Simulation summary

| formula | symmetry | functional | conventional cell volume (Z = 1) [Å³] |
|---|---|---|---|
| Hf3TaS2TeSe5 | Pm | rVV10 | 301.1 |